DFT results

crystal, symmetry, case, functional, lowest Γ-point phonon frequency excluding acoustic modes (imaginary reported as negative) [1/cm]
RbSrH2F, P4/mmm, in the RbCaH2F lattice, WC, -318.1
Hf3TiRh2, P4mm, (001) in-plane biaxial strain of -1.5%, r²SCAN, 66.05
PtGe2, Fm-3m, in the PtSn2 lattice, MACE-MPA-0 (machine-learned potential), 76.63
Mg2Si2PSbAs2, C2, (001) in-plane biaxial strain of +3%, GGA-PBEsol, 69.63